DFT results

Compound; Space group; Case; Method; Remark; Result
Ho3NdS6; P2_1/m; at T = 300 K; DFT (r2SCAN); -; "cutoff frequency for 50% of the phonon heat transport in 100 nm grains 58 cm^-1; cutoff frequency for 90% of the phonon heat transport in 100 nm grains 113 cm^-1"
Ti6PdGe; Pm-3; -; DFT (r2SCAN); -; bulk modulus K 137 GPa
K2H5F7; P2_1/c; -; DFT (r2SCAN); -; "electron DOS effective mass 0.60 m_e; effective density of states in the conduction band at 300 K 1.2e+19 cm⁻³; energy separation between the two lowest conduction bands 1.47 eV; hole DOS mass mdh 28 m_e; Nv at 300 K 3.8e+21 cm⁻³; energy separation between the two highest valence bands 0.00 eV"
Hf2IrB2; P4/mbm; -; DFT (r2SCAN); -; "Fermi-level density of states g(EF) in the presence of SOC 0.35 per eV per atom; cohesive energy Ec including the spin-orbit interaction 7.16 eV/atom"
BiRbO2; C2/c; -; DFT (r2SCAN); -; specific heat cv at 298 K 0.268 kJ/(kg K)
GaFe2Ti3; P4/mmm; -; DFT (r2SCAN); -; "average Bader volume of Ti 10.6 Å^3; average Bader volume of Fe 17.1 Å^3; average Bader volume of Ga 19.1 Å^3"
Ag(111) deposited on CrI3(0001); -; -; r2SCAN+rVV10 with HSE06 band edges; this method failed a lab check: a barrier's change between two metals on one substrate; "electron injection barrier 0.554 eV; hole injection barrier 0.925 eV"
Hf2N; Pnnm; -; DFT (r2SCAN); -; formation enthalpy -1.4 eV/atom
HfMn2; P63/mmc; (0001) surface, ending in half a plane of Mn over Hf; DFT (r2SCAN); -; site-projected magnetic moment of the outermost Mn atoms 3.94 μ_B
Ni3RuFeCa; P6/mmm; 1/1 SL; DFT (r2SCAN); -; formation enthalpy 0.0 eV/atom
ScPt2Si2; C2/m; -; DFT (r2SCAN); -; mean imaginary part of the interband dielectric function from 800 to 2500 nm 27
InLa2Te; R-3m; -; r2SCAN, quasi-harmonic to first order; -; "mean linear thermal expansion coefficient at 300 K from r2SCAN 10.7 ppm/K; mean linear CTE (300–1000 K, r2SCAN) 11.1 ppm/K; r2SCAN-calculated mean Grüneisen constant at 300 K 1.31; αV BT (300 K, r²SCAN) 1.54 MPa/K"